Calculated properties

crystal; space group; functional; formation energy [eV/atom]
Fe₃Mn; P4/mmm, tetragonal; r2SCAN; 0.08
C₂H₃CuN₄; P2₁/c, monoclinic; r²SCAN+rVV10; -0.03
Er₂O₂S; P-3m1, trigonal; r2SCAN; -3.58
Ti8O13; R-3; r2SCAN; -3.19
Al₅Co₄Pt; P4/m, tetragonal; PET-OMat-S (machine-learned potential); -0.66
InBiBa₂Se₅; Cmc2₁, orthorhombic; r2SCAN; -1.43
V₃CP; Cmcm, orthorhombic; r2SCAN; -0.81
Al₃Co₃Cu₂Ta; Amm2, orthorhombic; MACE-MPA-0 (machine-learned potential); -0.23
Sc₁₂CsAs₆Te₉; P-62m, hexagonal; r²SCAN+rVV10; -1.48
RuBi₃Sr₂O₁₂; P-1, triclinic; r2SCAN; -1.51
CoRh3O6; R-3m; r²SCAN+U; -1.06
Ga₄Pb₄GeS₁₂; P-42₁c, tetragonal; HSE06; -0.68
Sn₂Pt₃Sb; Cmcm, orthorhombic; r2SCAN; -0.55
PdPr₂RaO₅; P4/mbm, tetragonal; r2SCAN; -2.80
TaZrSe₂Te₂; P-3m1, trigonal; r²SCAN+D3(BJ); -0.99
Hf2(PO4)2(SO4); Cc; r2SCAN; -2.73